DFT results

Q: What does r²SCAN give for Ba2SrGa2 in Immm?
A: The Ba 5p PDOS per atom integrated over occupied states is 6.0, the centroid of the occupied Ba 5p PDOS (E<sub>F</sub> = 0) is -14.12 eV, the Ga 4s PDOS per atom integrated over occupied states is 1.5, the centroid of the occupied Ga 4s PDOS (E<sub>F</sub> = 0) is -5.66 eV, the Ga 4p PDOS per atom integrated over occupied states is 3.1 and the centroid of the occupied Ga 4p PDOS (E<sub>F</sub> = 0) is -1.22 eV.

Q: What does r²SCAN give for intermetallic TaNb<sub>2</sub>Pd in Cmmm?
A: The ρλ product along the least favorable axis is 12.7 ×10⁻¹⁶ Ω m².

Q: What does r²SCAN+rVV10 give for the orthorhombic Gd<sub>3</sub>NbO<sub>7</sub>(010)/CdSb-type ZnAs(100) interface?
A: The W<sub>sep</sub> is 1.08 J m⁻², the closest atomic contact across the interface is 2.02 Å and the interface dipole potential step ΔV is -0.69 eV.

Task: estimate the r²SCAN result for Fe4AgAl5 in P4/mmm.
Answer: K<sub>0</sub> 117 GPa

Task: estimate the r²SCAN result for TaAu2 in P6/mmm.
Answer: net magnetization 0.00 μB/atom

Q: What does r²SCAN+rVV10 give for a-InSbTeSe (atomic ratio In:Sb:Te:Se = 11:57:18:14) (remark: a learned potential made the glass)?
A: The harmonic lattice specific heat C<sub>V</sub> at 100 K is 0.178 J/g·K, the harmonic lattice specific heat C<sub>V</sub> at 150 K is 0.196 J/g·K, the harmonic lattice specific heat C<sub>V</sub> at 200 K is 0.204 J/g·K, the harmonic lattice specific heat C<sub>V</sub> at 250 K is 0.208 J/g·K, the harmonic lattice specific heat C<sub>V</sub> at 300 K is 0.210 J/g·K and the harmonic lattice specific heat C<sub>V</sub> at 400 K is 0.212 J/g·K.

Task: estimate the r²SCAN+U result for MgCrBO<sub>4</sub> in Pnma.
Answer: pressure derivative of the band gap 13.7 meV/GPa, theoretical dE_g/d ln V -2.35 eV, theoretical a<sub>V</sub> (lowest direct gap) -2.35 eV, relative change in magnetic moment per unit volumetric strain, (dM/M)/(dV/V) 0.15 and modulus of hydrostatic compression 172 GPa

Task: estimate the HSE06 result for the (11-20) surface plane of calcium magnesium oxide Ca<sub>2</sub>MgO<sub>3</sub> in P-3m1 (4.9 Å slab).
Answer: E<sub>vac</sub> − E<sub>CBM</sub> 1.61 eV

Q: What does SG4 give for Zn3STe2 in Cmc21?
A: The electron effective mass is 0.11 mₑ.

Q: What does r²SCAN give for intermetallic Pt<sub>9</sub>In<sub>2</sub>Al in P4/mmm?
A: The interband ε<sub>2</sub> at 0.5 eV is 26, the interband ε<sub>2</sub> at 0.75 eV is 26, the interband ε<sub>2</sub> at 1 eV is 28, the interband ε<sub>2</sub> at 1.25 eV is 24, the interband ε<sub>2</sub> at 1.5 eV is 25 and the interband ε<sub>2</sub> at 2 eV is 39.

Task: estimate the r²SCAN+U result for the yttrium iron tungsten oxide YFeW<sub>2</sub>O<sub>8</sub> in P-1.
Answer: [1−10]-direction electron mass 3.5 mₑ, effective electron mass at 7° to the [110] direction 4.2 mₑ and effective electron mass along c* 39 mₑ

Task: estimate the linear response in r²SCAN result for TiGaAl2 in I4/mmm.
Answer: EPC constant λ (r2SCAN, SOC-corrected where applicable) 0.19

Q: What does r²SCAN with HSE06 band edges give for interstitial O in alpha-Mg2V2O7 in P21/c (in the growth that favours it most)?
A: The ΔE<sub>f</sub>(q = +2) with the Fermi energy at the VBM is -0.86 eV, the ΔE<sub>f</sub>(q = +1) with the Fermi energy at the VBM is 1.44 eV, the ΔE<sub>f</sub>(q = 0) with the Fermi energy at the VBM is 2.61 eV, the ΔE<sub>f</sub>(q = -1) with the Fermi energy at the VBM is 6.25 eV and the ΔE<sub>f</sub>(q = -2) with the Fermi energy at the VBM is 8.99 eV.

Q: What does r²SCAN+U give for Li<sub>4</sub>Co<sub>3</sub>Ti<sub>3</sub>O<sub>7</sub>(TeO<sub>6</sub>)(TeO<sub>3</sub>) in Cm?
A: The net magnetization is 0.00 μB/atom.

Task: estimate the r²SCAN result for the (Ir_Si + Si_Ir) defect complex in iridium silicide Ir<sub>3</sub>Si<sub>5</sub> in P2<sub>1</sub>/c (charge: 0).
Answer: ΔE for site exchange of a nearby atom pair 2.64 eV

Task: estimate the r²SCAN+rVV10 result for the barium aluminum selenide Ba<sub>2</sub>AlSe<sub>4</sub> in P2<sub>1</sub>/m.
Answer: theoretical energy gap 0.00 eV

Q: What does r²SCAN+rVV10 give for the hexagonal Pd<sub>2</sub>Si(11-21)/fcc Pd(111) interface?
A: The W<sub>sep</sub> is 3.87 J m⁻², the closest atomic contact across the interface is 2.30 Å and the contact potential V<sub>c</sub> is -0.245 eV.

Task: estimate the r²SCAN result for Sr8CaAu6O12 in P-421c.
Answer: net magnetization 0.00 μB/atom

Q: What does r²SCAN give for intermetallic Zr<sub>5</sub>CoPt<sub>2</sub> in Pbam?
A: The reflectance (λ = 450 nm) is 51 %, the reflectance (λ = 550 nm) is 54 %, the reflectance (λ = 633 nm) is 56 % and the reflectance (λ = 650 nm) is 57 %.

Task: estimate the r²SCAN result for intermetallic MgNbPt<sub>2</sub> in P4/mmm.
Answer: heat of formation -0.81 eV/atom

Task: estimate the r²SCAN+U result for the cadmium nickel oxide Cd<sub>6</sub>NiO<sub>8</sub> in Fm-3m.
Answer: volume per atom 13.1 Å³/atom

Task: estimate the r²SCAN result for intermetallic La<sub>2</sub>Fe<sub>3</sub>Co in R-3m.
Answer: average Bader charge of La 1.01 e, average Bader charge of Fe -0.42 e and average Bader charge of Co -0.75 e

Q: What does r²SCAN give for La5Ir2O12 in C2/m?
A: The conduction-band effective mass along the bc-plane normal is 29 mₑ and the electron effective mass m<sub>e</sub>* along the b direction is 45 mₑ.

Task: estimate the r²SCAN result for ordered Ta<sub>2.5</sub>Nb<sub>0.5</sub>Pt in P-4m2.
Answer: density of states at the Fermi level with spin-orbit coupling 1.03 per eV per atom and spin-orbit-corrected cohesive energy E<sub>coh</sub> 7.25 eV/atom